Calculated properties

With PET-OMAD-S+D3(BJ) (machine-learned potential), we obtain for C₆H₆INO (space group P2₁) a conventional cell volume of 318.3 Å³, a number of formula units Z of 2 and a volume per atom of 10.61 Å³.

Calculations on M-yttrium tantalate (space group C2/c) with GGA-PBEsol yield a conventional cell volume (24 atoms) of 289.8 Å³.

Calculations on HfTiAu₂ (space group P4mm) with r2SCAN+SOC yield a conventional cell volume of 71.84 Å³, a number of formula units Z of 1 and a volume per atom of 17.96 Å³.

With r²SCAN, we obtain for Zr₃AsSe₃ (space group I4₁32) a conventional cell volume (Z = 8) of 1270 Å³.

Calculations on SiO2 (space group Fd-3m) with r2SCAN+D3(BJ) yield a conventional cell volume of 410.9 Å³, a number of formula units Z of 8 and a volume per atom of 17.12 Å³.

Calculations on GeSi₅C₆ (space group R3) with GFN1-xTB (tight binding) yield a conventional cell volume (hexagonal axes, 36 atoms) of 412.7 Å³.

With MACE-MPA-0+D3(BJ) (machine-learned potential), we obtain for spinel Sn3N4 (space group Fd-3m) a conventional cell volume (56 atoms) of 727.6 Å³.

Calculations on Au₄SrP₂ (space group R3̄m) with MACE-MPA-0 (machine-learned potential) yield a conventional cell volume (hexagonal axes, 21 atoms) of 429.3 Å³.

Calculations on ordered CdSe₀.₈Te₀.₂ (space group R3m) with LDA yield a conventional cell volume (hexagonal axes, 30 atoms) of 853.4 Å³.

Calculations on TiVWFe₇Co₂ (space group Cm) with PET-OMat-S (machine-learned potential) yield a conventional cell volume of 273.7 Å³, a number of formula units Z of 2 and a volume per atom of 11.40 Å³.

Calculations on Ni2GeO4 (space group Fd-3m) with vdW-DF2 yield a conventional cell volume of 618.0 Å³ and a number of formula units Z of 8.

With r²SCAN, we obtain for γ2′-CdAu a conventional cell volume (Z = 2) of 75.13 Å³ and a volume per atom of 18.78 Å³.